Computed values

DFT-HSE06 run on Sr5N2Se2 [C2/m, monoclinic], at 6 GPa finished: calculated direct band gap = 2.039 eV, mh* (harmonic average over directions) = 1.030 m0
CAM-B3LYP run on CdHg2Zn2Se5 [I-4m2, tetragonal], biaxially strained by +2% in the (001) plane, cell otherwise fixed finished: calculated direct band gap = 3.098 eV, total energy per atom referenced to zero strain = 7.909 meV/atom, avg. in-plane stress (+ = tension) = 2.253 GPa
PBE0 run on CaSn2Br6 [R-3m, rhombohedral], using the CaPb2Br6 cell parameters finished: calculated direct band gap = 3.662 eV
r2SCAN+D3(BJ) run on BiS2 [C2/m], +0.8% uniaxial strain along [001] finished: calculated direct band gap = 1.593 eV
DFT-r2SCAN run on La2SeO5 [Aem2, orthorhombic], at 4 GPa finished: calculated direct band gap = 3.699 eV
GW (G0W0@r2SCAN) run on Cs2SnF6 [Fm-3m] finished: calculated direct band gap = 10.14 eV
DFT-HSE06 run on chalcopyrite CdSiAs2 [I-42d], -0.75% biaxial strain in the (100) plane finished: calculated direct band gap = 1.521 eV, mh* (harmonic average over directions) = 0.183 m0, total energy per atom referenced to zero strain = 1.004 meV/atom, avg. in-plane stress (+ = tension) = -0.789 GPa; vs experiment: unstrained CdSiAs2 (I-42d): band gap 1.6 eV
DFT-HSE06 run on SrMg2As2O8 [R-3, rhombohedral] finished: calculated direct band gap = 5.605 eV, mh* (harmonic average over directions) = 2.937 m0
TASK run on Mg2CdHgTe4 [P3m1] finished: calculated direct band gap = 1.329 eV
GW (G0W0@r2SCAN) run on Cs2TeCl4Br2 [I4/mmm, tetragonal] finished: calculated direct band gap = 4.401 eV
DFT-HSE06 run on AgTaO3 [C2/m, monoclinic], +0.8% biaxial strain parallel to (010) finished: calculated direct band gap = 3.252 eV
HISS run on PNO2F6 [Cmmm, orthorhombic], at 2 GPa finished: calculated direct band gap = 6.705 eV
DFT-HSE06 run on ZnHgSe2 [Cm], +2% uniaxial strain along [001] finished: calculated direct band gap = 0.864 eV
HISS+SOC run on CaLa2SnO6 [R3, rhombohedral] finished: calculated direct band gap = 6.710 eV
GW (G0W0@HSE06) run on Y2SSeH2 [P-3m1, trigonal] finished: calculated direct band gap = 3.362 eV
DFT-HSE06 run on Hf2PtNiSi2 [R3m, rhombohedral] finished: calculated direct band gap = 1.820 eV, mh* (harmonic average over directions) = 0.560 m0
DFT-HSE06 run on TiSeO5 [C2/c, monoclinic], using the MnSeO5 cell parameters finished: calculated direct band gap = 3.725 eV
evGW0@r2SCAN run on LaTeCl [Pnma, orthorhombic] finished: calculated direct band gap = 2.324 eV
DFT-HSE06 run on NaY2AgSe4 [P2/m], at 2 GPa finished: calculated direct band gap = 2.824 eV
TASK run on RbPbCl3 [R-3, rhombohedral], +1.6% biaxial strain parallel to (11-20) finished: calculated direct band gap = 5.641 eV
DFT-HSE06 run on Cd3HgSe4 [R3m, rhombohedral] finished: calculated direct band gap = 0.912 eV
r2SCAN+D3(BJ) run on ThOI2 [R3m, rhombohedral] finished: calculated direct band gap = 1.864 eV
DFT-HSE06 run on ScCsSe2 [R-3m, rhombohedral] finished: calculated direct band gap = 2.961 eV, mh* (harmonic average over directions) = 0.407 m0
DFT-HSE06 run on YIn2AlN4 [Pm, monoclinic] finished: calculated direct band gap = 2.036 eV